Computed values

According to DFT-r2SCAN, ScNi4P2 (P42/mnm) has a ħω_p of 2.82 eV, a square root of the mean-square Fermi velocity of 2.33 ×10⁵ m/s, a ρ0 × λ of 16.1 ×10⁻¹⁶ Ω m², a minimum plasma frequency of 2.55 eV, a highest plasma frequency ωp in any direction of 3.29 eV and a product of bulk resistivity and mean free path (ρ0λ) along the optimal axis of 12.1 ×10⁻¹⁶ Ω m².
According to DFT-r2SCAN, Y5ScS6 (C2/m) has a ħω_p of 6.04 eV, a square root of the mean-square Fermi velocity of 7.83 ×10⁵ m/s, a ρ0 × λ of 11.2 ×10⁻¹⁶ Ω m², a minimum plasma frequency of 5.94 eV, a highest plasma frequency ωp in any direction of 6.21 eV and a product of bulk resistivity and mean free path (ρ0λ) along the optimal axis of 10.7 ×10⁻¹⁶ Ω m².
According to DFT-r2SCAN, Sc6CuAl5 (Cmmm) has a ħω_p of 3.04 eV, a square root of the mean-square Fermi velocity of 3.68 ×10⁵ m/s, a ρ0 × λ of 20.7 ×10⁻¹⁶ Ω m², a minimum plasma frequency of 2.98 eV, a highest plasma frequency ωp in any direction of 3.15 eV and a product of bulk resistivity and mean free path (ρ0λ) along the optimal axis of 18.9 ×10⁻¹⁶ Ω m².
At the DFT-r2SCAN level, MgHf2Ru5B2 (P4/mbm) shows a ħω_p of 3.49 eV, a square root of the mean-square Fermi velocity of 2.79 ×10⁵ m/s, a ρ0 × λ of 12.6 ×10⁻¹⁶ Ω m², a minimum plasma frequency of 2.61 eV, a highest plasma frequency ωp in any direction of 4.79 eV and a product of bulk resistivity and mean free path (ρ0λ) along the optimal axis of 7.58 ×10⁻¹⁶ Ω m².
At the DFT-r2SCAN level, SrMgIrZn2 (P4/mmm) shows a ħω_p of 4.70 eV, a square root of the mean-square Fermi velocity of 7.30 ×10⁵ m/s, a ρ0 × λ of 18.8 ×10⁻¹⁶ Ω m², a minimum plasma frequency of 4.52 eV, a highest plasma frequency ωp in any direction of 4.79 eV and a product of bulk resistivity and mean free path (ρ0λ) along the optimal axis of 18.3 ×10⁻¹⁶ Ω m².
According to DFT-r2SCAN, Sc2CoP (P2_1/m) has a ħω_p of 2.18 eV, a square root of the mean-square Fermi velocity of 2.99 ×10⁵ m/s, a ρ0 × λ of 32.8 ×10⁻¹⁶ Ω m², a minimum plasma frequency of 1.24 eV, a highest plasma frequency ωp in any direction of 2.92 eV and a product of bulk resistivity and mean free path (ρ0λ) along the optimal axis of 20.3 ×10⁻¹⁶ Ω m².
At the DFT-r2SCAN level, Y4Ru3Au (P4/mmm) shows a ħω_p of 4.57 eV, a square root of the mean-square Fermi velocity of 5.67 ×10⁵ m/s, a ρ0 × λ of 14.7 ×10⁻¹⁶ Ω m², a minimum plasma frequency of 4.55 eV, a highest plasma frequency ωp in any direction of 4.62 eV and a product of bulk resistivity and mean free path (ρ0λ) along the optimal axis of 14.4 ×10⁻¹⁶ Ω m².
According to DFT-r2SCAN, NbCu3 (Pmmn) has a ħω_p of 3.25 eV, a square root of the mean-square Fermi velocity of 4.27 ×10⁵ m/s, a ρ0 × λ of 20.6 ×10⁻¹⁶ Ω m², a minimum plasma frequency of 2.49 eV, a highest plasma frequency ωp in any direction of 3.86 eV and a product of bulk resistivity and mean free path (ρ0λ) along the optimal axis of 15.2 ×10⁻¹⁶ Ω m².
According to DFT-r2SCAN, Rh6PdPt (C2/m) has a ħω_p of 6.48 eV, a square root of the mean-square Fermi velocity of 4.03 ×10⁵ m/s, a ρ0 × λ of 5.26 ×10⁻¹⁶ Ω m², a minimum plasma frequency of 6.22 eV, a highest plasma frequency ωp in any direction of 6.67 eV and a product of bulk resistivity and mean free path (ρ0λ) along the optimal axis of 4.99 ×10⁻¹⁶ Ω m².
According to DFT-r2SCAN, TiPd2Cu (I4/mmm) has a ħω_p of 4.26 eV, a square root of the mean-square Fermi velocity of 4.58 ×10⁵ m/s, a ρ0 × λ of 13.2 ×10⁻¹⁶ Ω m², a minimum plasma frequency of 3.82 eV, a highest plasma frequency ωp in any direction of 5.01 eV and a product of bulk resistivity and mean free path (ρ0λ) along the optimal axis of 9.30 ×10⁻¹⁶ Ω m².
At the DFT-r2SCAN level, ScFeRu2C (P4/mmm) shows a ħω_p of 2.80 eV, a square root of the mean-square Fermi velocity of 3.10 ×10⁵ m/s, a ρ0 × λ of 22.2 ×10⁻¹⁶ Ω m², a minimum plasma frequency of 2.29 eV, a highest plasma frequency ωp in any direction of 3.61 eV and a product of bulk resistivity and mean free path (ρ0λ) along the optimal axis of 13.9 ×10⁻¹⁶ Ω m².
At the r²SCAN+rVV10 level, CoIrTe4 (P2/m) shows a ħω_p of 4.21 eV, a square root of the mean-square Fermi velocity of 5.64 ×10⁵ m/s, a ρ0 × λ of 16.8 ×10⁻¹⁶ Ω m², a minimum plasma frequency of 3.14 eV, a highest plasma frequency ωp in any direction of 4.80 eV and a product of bulk resistivity and mean free path (ρ0λ) along the optimal axis of 12.9 ×10⁻¹⁶ Ω m².